DFT results

ordered CuIn₀.₅Ga₀.₅Se₂ (space group #121) by r²SCAN => cell volume V 369.6 Å³, number of atoms in the cell 16, volume per atom 23.10 Å³
Cl₁₂Sc₇ (space group #148) by r²SCAN => unit cell volume (hexagonal axes, 57 atoms) 1314 Å³
Mn₂O₆SbV (space group #14) by r²SCAN+U => volume of the conventional unit cell (Z = 2) 216.6 Å³, volume per atom 10.83 Å³
Mg₂O₄Ti (space group #91) by rigid-ion Morse (force field) => unit cell volume 307.5 Å³, number of atoms in the cell 28, volume per atom 10.98 Å³
Ag₆In (space group #148) by r²SCAN => cell volume (hexagonal axes) 379.7 Å³, number of formula units Z 3
CrRuTa₂ (space group #225) by TM => unit cell volume (Z = 4) 241.3 Å³
FeF3 (space group Amm2) by r²SCAN+U => unit cell volume 571.2 Å³, number of formula units Z 10
GeSc₆Se₅ (space group #12) by r²SCAN => unit cell volume 493.4 Å³, number of formula units Z 2, volume per atom 20.56 Å³